Q: What does LAK give for Ti2Pt2PbSi (P-4m2)?
A: The unit-cell volume (6 atoms) is 115.7 Å³.

Q: What does rev-vdW-DF2 give for GeTe3I2 (R-3m)?
A: The cell volume V (hexagonal axes) is 636.7 Å³, the number of formula units Z is 3 and the volume per atom is 35.37 Å³.

Q: What does r2SCAN+rVV10 give for Cu2MgSiSe3S (Cm)?
A: The unit cell volume is 332.5 Å³ and the number of atoms in the cell is 16.

Task: estimate the LDA result for HfPt2SSe5 (P3m1).
Answer: cell volume 183.3 Å³ and number of formula units Z 1